Simulation summary

When Ge3WN4 in P6_3/mmc, hexagonal is calculated with r2SCAN, the calculated density is 6.47 g/cm^3, the energy above the convex hull of competing phases is 107 meV per atom, the cohesive energy is 5.00 eV per atom and the total DOS at the Fermi energy is 0.08 per eV per atom.

When SrMn2Co2AlGe2Si in P4mm, tetragonal is calculated with r2SCAN, the calculated density is 6.06 g/cm^3, the cohesive energy is 4.09 eV per atom and the total DOS at the Fermi energy is 0.402 per eV per atom.

We ran r2SCAN on Cr3GaC in Cmcm, orthorhombic and found that its calculated density is 6.66 g/cm^3.

We ran r2SCAN on CoPdSn2 in P-3m1, trigonal and found that its calculated density is 9.097 g/cm^3, its mean nearest-neighbour distance is 2.616 Å, its cell length a is 3.959 Å, its lattice constant c is 5.416 Å and its average Pd-site bond length (8 nearest neighbors) is 2.728 Å.

When Bi2Ge2S5 in P2_1/m, monoclinic is calculated with r²SCAN+rVV10, the calculated density is 5.66 g/cm^3, the energy above the convex hull of competing phases is 60 meV per atom and the cohesive energy is 3.50 eV per atom.

We ran r2SCAN on Sc3As in Cmcm, orthorhombic and found that its calculated density is 4.14 g/cm^3, its energy above the convex hull of competing phases is 69 meV per atom, its cohesive energy is 4.50 eV per atom and its total DOS at the Fermi energy is 0.97 per eV per atom.

When non-crystalline lanthanum tantalum hafnium oxide (Ta/(La+Ta+Hf) = 0.09, Hf/(La+Ta+Hf) = 0.06) is calculated with r²SCAN+rVV10 (remark: a learned potential made the glass), the mass density (ρ) is 6.554 g/cm^3, the Young's modulus is 81.831 GPa, the mean coordination of the cations is 6.413, the average bond length is 2.405 Å and the ΔE_f is -3.638 eV per atom.

When Ce5Si3 (I4/mcm) is measured, the density is 6.079 g/cm³ (X-ray). We ran r2SCAN on Ce5Si3 in I4/mcm, tetragonal and found that its calculated density is 6.52 g/cm^3.

When Na2NiBr5 in I4mm, tetragonal is calculated with PBEsol, the calculated density is 3.815 g/cm^3, the mean nearest-neighbour distance is 2.574 Å, the cell length a is 7.402 Å, the lattice constant c is 8.010 Å and the average Na-site bond length (10 nearest neighbors) is 3.396 Å.

When CaC7 in Cmmm, orthorhombic is calculated with r2SCAN, the calculated density is 2.45 g/cm^3, the energy above the convex hull of competing phases is 41 meV per atom, the cohesive energy is 6.97 eV per atom and the total DOS at the Fermi energy is 0.22 per eV per atom.

In the lab, TlAlF4 (tetragonal, P4/mmm) shows a density of 6.09 g/cm³. We ran r2SCAN on thallium tetrafluoroaluminate in I4/mcm, tetragonal and found that its calculated density is 6.19 g/cm^3.

We ran r²SCAN+rVV10 on non-crystalline HfAlTiOx (Hf:Al:Ti = 53:39:8) (remark: a learned potential made the glass) and found that its mass density (ρ) is 7.095 g/cm^3, its Young's modulus is 156.416 GPa, its mean coordination of the cations is 5.767, its average bond length is 2.004 Å and its ΔE_f is -3.498 eV per atom.